Calculated properties

monoclinic Cs2Ge3Te5 (space group #12), (010) surface plane, 4.3 Å thin film / GGA-PBEsol / surface ionisation energy: 4.31 eV
rhombohedral LiSbTe2 (space group #166) / HSE / theoretical direct band gap: 1.18 eV / theoretical energy gap including spin-orbit interaction: 0.84 eV
triclinic AgO4Te (space group #2) / r²SCAN / electron band mass: 3.60 m_e
cubic AuInNi4 (space group #216), neutral missing Ni atom, 24-site supercell / HSE / average DOS within approximately ±0.4 eV of the Fermi level: 0.322 states/eV per atom / largest local spin magnetic moment μ_spin: 0.713 μ_B